Compound; Symmetry; experiment; Method; Remark; ΔH_f [eV/atom]
cubic LiTiCoSn; F-43m, #216; -; r²SCAN; -; -0.4
orthorhombic NaH2F3; Pnma, #62; NaH2F3 (phase not stated): formation enthalpy -295.2 kcal/mol (single crystal, 298 K); r²SCAN; -; -2.2
SrGa4; I4/mmm; -; r²SCAN; -; -0.5
trigonal BaCuSi2BS7; P31, #144; -; r²SCAN; -; -0.9
tetragonal FeBi2; I4/mcm, #140; -; r²SCAN; -; 0.4
Ba2BeSb2; Ibam; -; r2SCAN+rVV10; -; -1.0
orthorhombic TiNbFe; Imma, #74; -; AM05; doubtful: it includes the strain energy of another functional's geometry; -0.1
rhombohedral Sr3Bi2Te2S4; R-3m, #166; -; r2SCAN+rVV10; -; -1.5
orthorhombic Sc2Ru4BCSi2; Amm2, #38; -; HSE; -; -0.7
tetragonal V7Ga; I4/mmm, #139; -; r²SCAN; -; -0.1
Y2CoGa3; Cm; -; r²SCAN; -; -0.6
triclinic K2HgZn2Br6; P-1, #2; -; r2SCAN+rVV10; -; -1.2